Computed values

Al3Os4Ta5Li4 [I-42m, No. 121] | GGA-PBE | density 12.21 g/cc | formation energy with respect to competing phases 6 meV atom⁻¹ | cohesive energy (E_coh) 6.03 eV atom⁻¹ | density of states at the Fermi energy 0.62 per eV per atom
PtLa2GeI2 [P3m1, No. 156] | HSE | calculated electronic band gap 0.51 eV
Zr4H3 [I41/amd] | r²SCAN | density 5.93 g/cc | formation energy with respect to competing phases 25 meV atom⁻¹ | density of states at the Fermi energy 0.66 per eV per atom
VRuO4 [Cm, No. 8] | r²SCAN | density 5.84 g/cc | formation energy with respect to competing phases 9 meV atom⁻¹ | cohesive energy (E_coh) 5.63 eV atom⁻¹ | density of states at the Fermi energy 0.20 per eV per atom
NiS [P6_3/mmc, No. 194], constrained to the NiSe lattice | GGA-PBEsol | direction-averaged ρλ 8.637 10⁻¹⁶ Ω m² | product of resistivity and electron mean free path in the ab plane 11.61 10⁻¹⁶ Ω m² | ρλ along the c-axis 5.714 10⁻¹⁶ Ω m² | elastic stiffness c11 66.06 GPa | elastic stiffness c12 104.5 GPa | elastic stiffness c13 44.10 GPa
CuLi2Si [F-43m, No. 216], wavelength: 532, thickness: 10 | PBEsol, for the best-conducting or the mean polarisation | ħω_p of the lowest plasmon (most conductive polarisation or polarisation average) 2.29 eV
Sc2O2S [P63/mmc] | G0W0@r²SCAN | lowest direct QP gap from one-shot GW starting from r2SCAN 4.33 eV | minimum direct gap minus fundamental gap from G0W0 on top of r2SCAN 0.46 eV
Gd2Pd4PtHg [Cmmm] | r²SCAN | heat of formation -0.83 eV atom⁻¹
SnCoO3 [R-3, No. 148] | GGA-PBE | mean atomic volume 11.7 A^3/atom
BiSb3Se3Te3 [Cm, No. 8], sheet, 2 monolayers | PBE+D3 | cleavage energy E_cl 0.39 J/m2
β-Si3N4, neutral Si interstitial, 28-site supercell | GGA-PBEsol | maximum displacement of a host atom from its unrelaxed position 0.272 Å
ScTl3F6 [Fm-3m, No. 225] | r²SCAN0 | calculated electronic band gap 4.96 eV